According to r2SCAN meta-GGA, hexagonal ZrNb3N4 (space group #187) has a volume per atom of 11.2 Å³/atom.
At the DFT (PBEsol) level, rhombohedral NaLiTa2O6 (space group #146) (R3-ordered, unlike-pair fraction 100%) shows a volume per atom of 11.3 Å³/atom.
According to r2SCAN meta-GGA, monoclinic Mn2RhAu6 (space group #12) has a shortest Mn–Rh bond length of 2.73 Å, a first-neighbor distance r(Au–Au) of 2.77 Å and a shortest Mn–Au bond length of 2.78 Å.
According to r2SCAN meta-GGA, Y6Ru2Ag (space group Immm) has a calculated band gap of 0.00 eV.
According to r2SCAN+rVV10 with HSE06 band edges, Fddd RuAl2(001) on P21/c BaO2H2(10-1), fit 2 has a valence band offset (RuAl2 relative to BaO2H2) of 4.55 eV and a conduction band offset (RuAl2 relative to BaO2H2) of -1.33 eV.
According to r2SCAN meta-GGA, orthorhombic LaRuSn2 (space group #63) has a reflectivity (450 nm) of 38 %, a reflectivity (550 nm) of 40 %, a reflectivity (633 nm) of 45 % and a reflectivity (650 nm) of 46 %.
At the G0W0+BSE level, dehydroxylated pyrophyllite (Al2Si4O11) (space group #2) ((001) biaxial strain, ε = +2.25%) shows an exciton binding energy (lowest direct state) of 1.119 eV, a lowest optically allowed excitonic transition energy of 5.955 eV and a n_BSE(589 nm) of 1.581.
According to r2SCAN+rVV10, the SiO2(101) [P43212]/Gd3BiO3(100) [C2/m] interface has an interface separation energy of 2.25 J/m^2, a shortest interfacial contact distance of 1.61 Å and an interface dipole potential step ΔV of 0.86 eV.
At the r2SCAN+rVV10 level, Y3In3HfSe8 (space group R-3m) (at 300 K) shows an intragranular κ_lat along the a axis (grain size 100 nm) of 0.84 W/(m·K), a lattice contribution to the thermal conductivity along b within one grain of size 100 nm of 0.84 W/(m·K) and an intragranular κ_lat along the c axis (grain size 100 nm) of 0.41 W/(m·K).
According to vdW-DF-cx, rhombohedral ScInO3 (space group #161) has a volume per atom of 12.4 Å³/atom.
At the DFT (PBEsol) level, Fe5Ag3PtNi (space group Pmm2) shows a formation energy from the elements of 0.23 eV per atom.
According to SevenNet-l3i5 (machine-learned potential), Pt3Pd2 (space group P-3m1) (on the lattice of Pt3Au2) (remark: without LO-TO splitting) has a highest Γ-point phonon frequency of 129 cm^-1.
According to r2SCAN meta-GGA, orthorhombic HfZn5 (space group #65) has a hyperbolic bandwidth of 0.00 eV and an average interband contribution to Im(ε) in the 800–2500 nm range of 30.
According to optB88-vdW, monoclinic Ta2Nb3W (space group #8) (remark: doubtful: it includes the strain energy of another functional's geometry) has a formation energy from the elements of -0.02 eV per atom.
At the r2SCAN meta-GGA level, tetragonal LaY3Ag4 (space group #123) shows an interband imaginary permittivity ε″ at 0.5 eV of 55, an interband imaginary permittivity ε″ at 0.75 eV of 46, an interband imaginary permittivity ε″ at 1 eV of 29, an interband imaginary permittivity ε″ at 1.25 eV of 15, an interband imaginary permittivity ε″ at 1.5 eV of 9.8 and an interband imaginary permittivity ε″ at 2 eV of 7.8.
According to r2SCAN+rVV10, monoclinic Na3Pr2TmSe6 (space group #12) has a splitting of the top two valence bands of 0.00 eV.